DFT results

formula & symmetry & theory & result \\
\hline
UHBrCl & R3m & r2SCAN+rVV10 & mean Bader charge (U) 1.95 e; mean Bader charge (H) -0.60 e; mean Bader charge (Br) -0.65 e; mean Bader charge (Cl) -0.71 e \\
yttrium nickel platinum silicide (Y2NiPt3Si4) & P-4m2 & r2SCAN & mean Bader charge (Y) 1.80 e; mean Bader charge (Ni) -0.34 e; mean Bader charge (Pt) -2.20 e; mean Bader charge (Si) 0.84 e \\
Sr3LaCo2Ta2O12 & Pm & r2SCAN+U & mean Bader charge (Sr) 1.63 e; mean Bader charge (La) 2.17 e; mean Bader charge (Co) 1.59 e; mean Bader charge (Ta) 2.95 e; mean Bader charge (O) -1.34 e \\
Sr2Ni3IrSn4 intermetallic & P-4m2 & r2SCAN & mean Bader charge (Sr) 1.39 e; mean Bader charge (Ni) -0.52 e; mean Bader charge (Ir) -1.21 e; mean Bader charge (Sn) 0.00 e \\
Nb3GeB & Cmcm & r2SCAN & mean Bader charge (Nb) 0.98 e; mean Bader charge (Ge) -1.31 e; mean Bader charge (B) -1.63 e \\
Ca4Pd4As3 & C2/c & r2SCAN & mean Bader charge (Ca) 1.39 e; mean Bader charge (Pd) -0.70 e; mean Bader charge (As) -0.92 e \\
KAg2PuCl6 & R-3 & r2SCAN+U & mean Bader charge (K) 0.87 e; mean Bader charge (Ag) 0.62 e; mean Bader charge (Pu) 2.06 e; mean Bader charge (Cl) -0.70 e \\
CsMoHP2O9 & P21/c & r2SCAN & mean Bader charge (Cs) 0.94 e; mean Bader charge (Mo) 2.84 e; mean Bader charge (H) 0.68 e; mean Bader charge (P) 3.88 e; mean Bader charge (O) -1.36 e \\
Ce2PaS6 & Immm & r2SCAN & mean Bader charge (Ce) 1.97 e; mean Bader charge (Pa) 2.38 e; mean Bader charge (S) -1.06 e \\
PbReO4F & C2/m & r2SCAN+rVV10 & mean Bader charge (Pb) 1.60 e; mean Bader charge (Re) 2.94 e; mean Bader charge (O) -0.94 e; mean Bader charge (F) -0.76 e \\
SrCaN & C2/m & r2SCAN+rVV10 & mean Bader charge (Sr) 1.17 e; mean Bader charge (Ca) 0.87 e; mean Bader charge (N) -2.04 e \\
ordered Ta2.5Nb2.5Mo & C2/m & r2SCAN & mean Bader charge (Ta) 0.06 e; mean Bader charge (Nb) 0.19 e; mean Bader charge (Mo) -0.64 e \\
Ba3AgPdO6 & R-3c & r2SCAN & mean Bader charge (Ag) 0.73 e; mean Bader charge (Ba) 1.56 e; mean Bader charge (Pd) 1.43 e; mean Bader charge (O) -1.14 e \\
gold tin telluride (AuSn2Te) & R3m & r2SCAN+rVV10 & mean Bader charge (Au) -0.85 e; mean Bader charge (Sn) 0.68 e; mean Bader charge (Te) -0.52 e \\
C12H11Br2HgN3O2 & P-1 & r2SCAN+rVV10 & mean Bader charge (Hg) 0.74 e; mean Bader charge (C) 0.43 e; mean Bader charge (O) -1.19 e; mean Bader charge (N) -1.31 e; mean Bader charge (H) 0.12 e; mean Bader charge (Br) -0.41 e \\
calcium palladium silicide (CaPd4Si4) & P42/nmc & r2SCAN & mean Bader charge (Ca) 1.46 e; mean Bader charge (Pd) -0.73 e; mean Bader charge (Si) 0.36 e \\
ZrV4S8 & P63/mmc & r2SCAN & mean Bader charge (Zr) 2.14 e; mean Bader charge (V) 1.42 e; mean Bader charge (S) -0.97 e \\
Mn4Co5Ga intermetallic & P4/mmm & r2SCAN & mean Bader charge (Mn) 0.49 e; mean Bader charge (Co) -0.44 e; mean Bader charge (Ga) 0.20 e \\
LiCoMnO4 & Imma & r2SCAN+U & mean Bader charge (Li) 0.90 e; mean Bader charge (Co) 1.50 e; mean Bader charge (Mn) 2.00 e; mean Bader charge (O) -1.10 e \\
CsRbSrI4 & I4mm & r2SCAN+rVV10 & mean Bader charge (Cs) 0.86 e; mean Bader charge (Rb) 0.88 e; mean Bader charge (Sr) 1.51 e; mean Bader charge (I) -0.81 e \\
cobalt oxide (CoO2) & Pnnm & r2SCAN+U & mean Bader charge (Co) 1.61 e; mean Bader charge (O) -0.81 e \\
MgIr2Ga2 intermetallic & P4/mbm & r2SCAN & mean Bader charge (Mg) 1.58 e; mean Bader charge (Ir) -1.38 e; mean Bader charge (Ga) 0.59 e \\
La2NiCu intermetallic & Amm2 & r2SCAN & mean Bader charge (La) 1.14 e; mean Bader charge (Ni) -1.20 e; mean Bader charge (Cu) -1.07 e \\
Mn3PS8 & R-3m & r2SCAN+rVV10 & mean Bader charge (Mn) 1.31 e; mean Bader charge (P) 1.04 e; mean Bader charge (S) -0.62 e \\
Sc6SiP2S3 & C2/m & r2SCAN & mean Bader charge (Sc) 1.67 e; mean Bader charge (Si) -1.84 e; mean Bader charge (P) -1.84 e; mean Bader charge (S) -1.50 e \\
calcium rhodium arsenide (CaRh3As2) & C2/m & r2SCAN & mean Bader charge (Ca) 1.42 e; mean Bader charge (Rh) -0.32 e; mean Bader charge (As) -0.22 e \\
ordered Mg0.5Zn0.5O & I-42d & r2SCAN & mean Bader charge (Mg) 1.73 e; mean Bader charge (Zn) 1.25 e; mean Bader charge (O) -1.49 e \\
SrAu3Al2 & Cmcm & r2SCAN & mean Bader charge (Sr) 1.47 e; mean Bader charge (Au) -1.72 e; mean Bader charge (Al) 1.84 e \\
KLaP4O12 & P21 & r2SCAN & mean Bader charge (K) 0.90 e; mean Bader charge (La) 2.38 e; mean Bader charge (P) 3.88 e; mean Bader charge (O) -1.57 e \\
Tb5Tl3 intermetallic & P63/mcm & r2SCAN & mean Bader charge (Tb) 1.21 e; mean Bader charge (Tl) -2.02 e \\
orthorhombic Nd2TiO5 & - & r2SCAN & mean Bader charge (Nd) 2.23 e; mean Bader charge (Ti) 2.27 e; mean Bader charge (O) -1.34 e \\
GaZrTe & P4/nmm & r2SCAN & mean Bader charge (Ga) -0.53 e; mean Bader charge (Zr) 1.48 e; mean Bader charge (Te) -0.95 e \\